At the DFT-PBEsol level, A15 AlMo3 shows a conventional cell volume (8 atoms) of 119.3 Å³. According to r2SCAN+rVV10, BiSnTe (#129) has a volume of the unit cell (6 atoms) of 191.9 Å³. At the r2SCAN+rVV10 level, B3 AlP shows a cell volume V of 163.7 Å³ and a number of formula units Z of 4. According to DFT (LDA), alpha′-CoFe has a volume of the conventional unit cell of 21.21 Å³ and a number of atoms in the cell of 2. According to DFT-PBE, Hf3N4Ru (#166) has a unit-cell volume (hexagonal axes, Z = 3) of 268.4 Å³ and a volume per atom of 11.18 Å³. According to DFT-PBEsol, MgPb4S2Se3 (#1) has a cell volume of 260.2 Å³, a number of atoms in the cell of 10 and a volume per atom of 26.02 Å³. At the r2SCAN+rVV10 level, Ca2I3Sn (#166) shows a cell volume (hexagonal axes) of 1368 Å³, a number of atoms in the cell of 36 and a volume per atom of 38.01 Å³. According to DFT-r2SCAN, O12VY6 (#148) has a cell volume V (hexagonal axes, 57 atoms) of 748.4 Å³. At the rigid-ion Morse (force field) level, Ba2MnO3 (P-3m1) shows a unit-cell volume (6 atoms) of 102.3 Å³. At the vdW-DF-cx level, NbCdI4 (C2/m) shows a volume of the unit cell of 395.2 Å³ and a number of atoms in the cell of 12. At the PET-OMAD-S+D3(BJ) (machine-learned potential) level, Sn3GeSi2N8 (Pm) shows a volume of the conventional unit cell of 183.6 Å³ and a number of formula units Z of 1. At the CHGNet 0.3.0 (machine-learned potential) level, Ir6NbW (#187) shows a unit-cell volume (Z = 1) of 120.0 Å³. According to DFT-r2SCAN, BMnNb (#51) has a unit cell volume of 206.5 Å³ and a number of formula units Z of 6. According to DFT-PBEsol, Cu2ZnSiS2Se2 (Fmm2) has a unit cell volume (32 atoms) of 610.2 Å³. According to DFT-PBE, Dy5Tl4 (#193) has a unit cell volume (Z = 2) of 506.2 Å³. According to r2SCAN+D3(BJ)-ATM, LuInGa2N4 (I-4) has a conventional cell volume of 215.5 Å³, a number of formula units Z of 2 and a volume per atom of 13.47 Å³. At the DFT-r2SCAN level, HfNSc3 (#164) shows a unit-cell volume (10 atoms) of 188.8 Å³ and a volume per atom of 18.88 Å³. According to DFT-PBEsol, B2MoW (#119) has a unit cell volume of 163.7 Å³ and a number of formula units Z of 4. At the DFT-r2SCAN level, Be2MoN5Si2 (#156) shows a conventional cell volume of 93.60 Å³, a number of formula units Z of 1 and a volume per atom of 9.360 Å³. At the DFT-r2SCAN level, FeLiNi2Sb2 (#122) shows a conventional cell volume (Z = 4) of 394.6 Å³. According to DFT-r2SCAN, MgPd2Pt2 (#71) has a cell volume of 152.2 Å³ and a number of formula units Z of 2. At the r2SCAN+rVV10 level, NaNiSi (P4/nmm) shows a volume of the unit cell (Z = 2) of 104.2 Å³. According to DFT-PBEsol, As2AuK5 (#166) has a volume of the conventional unit cell (hexagonal axes, 24 atoms) of 751.1 Å³ and a volume per atom of 31.29 Å³. At the PBE0 level, beta-AlCaF6Na shows a volume of the conventional unit cell (Z = 3) of 354.0 Å³. At the DFT-PBEsol level, AsC2GaTa4 (#187) shows a unit-cell volume of 111.8 Å³, a number of atoms in the cell of 8 and a volume per atom of 13.98 Å³. According to DFT-r2SCAN, As3Be2SbSi2 (#1) has a volume of the conventional unit cell of 324.3 Å³ and a number of atoms in the cell of 16. At the DFT-r2SCAN level, BCr3Nb3P2 (#189) shows a volume of the conventional unit cell (9 atoms) of 113.8 Å³. At the DFT-PBEsol level, In2N3Ti (#65) shows a conventional cell volume of 281.1 Å³ and a number of formula units Z of 4. At the DFT-r2SCAN level, Ni3In4Sn (P4mm) shows a volume of the unit cell of 144.9 Å³ and a number of formula units Z of 1. According to PET-OMat-S (machine-learned potential), Al3Rh2 (#164) has a unit-cell volume of 78.05 Å³, a number of atoms in the cell of 5 and a volume per atom of 15.61 Å³. According to DFT-r2SCAN, WC-type BRu has a unit-cell volume (2 atoms) of 20.17 Å³ and a volume per atom of 10.08 Å³. According to optPBE-vdW, NbZrAg (I4mm) has a volume of the unit cell (Z = 2) of 116.9 Å³.